1. Ga₂LaNiZn (No. 44): r2SCAN electric field gradient Vzz at La 8.93 ×10²¹ V/m², η of the EFG at La 0.14, magnitude of the La quadrupole coupling constant 44.5 MHz, highest zero-field quadrupole resonance frequency of the La nuclei 9.51 MHz, electric field gradient Vzz at Ni 0.69 ×10²¹ V/m², η of the EFG at Ni 0.90